DFT results

compound  symmetry  method  remark  result
C₁₄H₁₀Au₂CuN₆  #14  r2SCAN+rVV10  -  V_zz(Cu) -13.4 ×10²¹ V/m²; quadrupole asymmetry parameter for copper 0.29; Cu NQCC (absolute value) 71.2 MHz; highest-frequency Cu NQR line 36.1 MHz
Ti₄Pt₅Zn  #123  r2SCAN meta-GGA  -  Fermi-level density of states g(E_F) in the presence of SOC 0.46 per eV per atom; cohesive energy with SOC 5.50 eV per atom
C₁₈H₂₂CuN₄O₈  #2  r2SCAN+rVV10  -  electron occupation of the 2p subshell per nitrogen atom 3.3; band center ε_2p − E_VBM of occupied N states -6.21 eV; electron occupation of the 1s subshell per hydrogen atom 0.6; band center ε_1s − E_VBM of occupied H states -5.86 eV; electron occupation of the 3d subshell per copper atom 9.3; band center ε_3d − E_VBM of occupied Cu states -2.25 eV
Zr₆Sb₂P  #189  r2SCAN meta-GGA  -  imaginary dielectric function ε_2 (interband only) at 0.5 eV 36; imaginary dielectric function ε_2 (interband only) at 0.75 eV 36; imaginary dielectric function ε_2 (interband only) at 1 eV 32; imaginary dielectric function ε_2 (interband only) at 1.25 eV 35; imaginary dielectric function ε_2 (interband only) at 1.5 eV 36; imaginary dielectric function ε_2 (interband only) at 2 eV 25
AlGeTe₃  #162  r2SCAN+rVV10  -  V/N 29.9 Å³ per atom
L12 WCo₃  -  r2SCAN meta-GGA  metallic, and in good metals electrons carry most of the heat  K/μ 1.83; longitudinal wave velocity 6.20 km/s; transverse speed of sound 3.48 km/s; Debye-averaged speed of sound 3.87 km/s; characteristic Debye temperature Θ 514 K; lower limit of lattice thermal conductivity 1.5 W m⁻¹ K⁻¹
Rb₂ReH₉  #189  r2SCAN meta-GGA  -  calculated minimum direct energy gap 5.73 eV; calculated E_g^SOC 5.45 eV
CrTiV₂O₁₀  #115  r2SCAN+rVV10  -  E above hull 88 meV per atom; cohesive energy (E_coh) 5.73 eV per atom; D_calc 3.41 g/cm^3
Mg(BF4)2  C2/m  r2SCAN meta-GGA  -  Frohlich parameter (hole) 11; electron polaron coupling constant α 2.7
Sn2HfTe6  C2/m  rVV10  -  lowest ω_opt(Γ) (< 0 if imaginary) 24.85 cm^-1
GeMoO₄  #12  GGA-PBEsol  -  total magnetic moment per atom 0.00 μB per atom
Tl₄ScBr₇  #12  r2SCAN+rVV10 shifted to the HSE06 gap  -  direct absorption onset at α = 1 μm⁻¹ 3.32 eV; calculated absorption onset energy minus bandgap 0.24 eV; direct absorption onset at α = 10 μm⁻¹ 4.14 eV; absorption coefficient at 589 nm from direct transitions 0.00 per μm; photovoltaic efficiency limit of a 0.5 μm film from direct optical transitions 1.8 %